Computed values

- In₃GaP₂As₂ (Cm): MACE-MPA-0 (machine-learned potential) volume of the conventional unit cell 424.9 Å³, number of formula units Z 2
- intermetallic Ti₅Re₃ (Pmm2): HSE volume of the conventional unit cell (Z = 1) 125.6 Å³
- NbReSi (niobium rhenium silicide) (Ima2): r²SCAN volume of the conventional unit cell 538.9 Å³, number of atoms in the cell 36
- Y₂Hf₂O₇ pyrochlore: PET-OMat-S (machine-learned potential) volume of the conventional unit cell 1159 Å³, number of formula units Z 8
- TlVCl3 (P63/mmc): r²SCAN+U+rVV10 volume of the conventional unit cell 243.6 Å³, number of formula units Z 2
- Cu₂GaAlS₄ (copper gallium aluminum sulfide) (P-4m2): r²SCANh volume of the conventional unit cell 147.5 Å³, number of formula units Z 1
- intermetallic Au₂Ga₃Al (C222₁): r²SCAN volume of the conventional unit cell 430.1 Å³, number of formula units Z 4
- intermetallic HfCo₃ (Pm-3m): r²SCAN volume of the conventional unit cell (4 atoms) 50.84 Å³